Simulation summary

According to r2SCAN+rVV10, Cl₃InZn [P1] has an E_hull of 11 meV per atom, an E_coh of 2.90 eV per atom and a volumetric mass density of 3.61 g/cm^3.
At the r2SCAN level, NSiTa₃ [Cmcm] shows a hyperbolic spectral bandwidth Δ(ħω) of 0.00 eV and a mean imaginary part of the interband dielectric function from 800 to 2500 nm of 47.
At the DD-RSH-CAM level, Y2ScInN4 [Cmmm] (at 2 GPa) shows a computed E_g of 2.1 eV.
At the AM05 level, Cd5ZnS2Te4 [P3m1] shows a formation energy of -0.4 eV per atom.
According to LDA, the neutral Siᵢ defect in AgLa₂Si [P2₁/m] (32-site supercell) has an electronic density of states near the Fermi level (within about 0.4 eV) of 0.901 states/eV per atom.
According to the study of doping limits (r2SCAN, against HSE06's band edges), Na₂O₃P [C2/m] has an E_C − E_F at the n-type doping limit of 2.403 eV and a p-type doping limit above the VBM of 2.42 eV.
At the TASK level, BKLi₂P₂ [I4/mmm] shows a computed E_g of 2.5 eV.
According to r2SCAN, Ag₆MgSn [P4/mmm] has an unscreened Drude plasma energy of 7.19 eV, an unscreened plasma energy (minimum over polarisation directions) of 7.04 eV, a lowest plasmon frequency of 8.49 eV, a Q_LSP (−ε′/ε″) at 633 nm of 1.5, a solar-weighted absorptance of an optically thick sample of 21 % and a daylight transmission at 10 nm thickness of 33 %.
At the r2SCAN level, MoNi₆Sc [Pmm2] shows a computed E_g of 0.0 eV.
At the r2SCAN level, HfNNb [P3m1] shows a ħω_p of 2.77 eV, a √⟨v_F²⟩ of 4.41 ×10⁵ m/s, a ρ_0 × λ of 30.2 ×10⁻¹⁶ Ω m², a minimum plasma frequency of 2.56 eV, a maximum plasma energy ħω_p of 3.15 eV and a figure of merit ρλ along the optimal transport axis of 25.6 ×10⁻¹⁶ Ω m².
According to r2SCAN+rVV10 and r2SCAN, Nb₂PS₁₀ [P2₁2₁2] has a Fröhlich polaron coupling constant for holes of 0.607, a binding energy E_pol of a hole polaron of 24 meV and an effective longitudinal optical phonon frequency of 41 meV.
According to r2SCAN, As₄Hf₂Ni₂Pd₂Ti [Pm] has a volume of 16 Å^3/atom.
According to r2SCAN, WMnCo [Imma] has an unscreened Drude plasma energy of 3.46 eV, an unscreened plasma energy (minimum over polarisation directions) of 3.38 eV, a lowest plasmon frequency of 22.18 eV, a solar-weighted absorptance of an optically thick sample of 38 %, a daylight transmission at 10 nm thickness of 14 % and a hyperbolic spectral bandwidth Δ(ħω) of 0.00 eV.
At the PBEsol level, ordered Ta₀.₅Nb₀.₅P [Pmm2] (+1.5% biaxial strain parallel to (010)) (remark: without LO-TO splitting) shows an ω_max(Γ) of 393 cm⁻¹.
According to r2SCAN+U, Mn₃O₈Zn₂ [P6₃mc] has a Curie point of 47 K, a T_MF of 111 K, a Weiss temperature θ_W of 111 K, a bandwidth of spin-wave excitations of 34 meV, a spin-wave stiffness of 14 meV Å² and a micromagnetic exchange constant of 0.38 pJ/m.
According to r2SCAN, CaIn2S4 [Cccm] (at 300 K) has a median speed of heat-carrying phonons along the highest-κ direction of 2.1 km s⁻¹ and a τ_median of heat carriers along the axis of largest κ of 5.1 ps.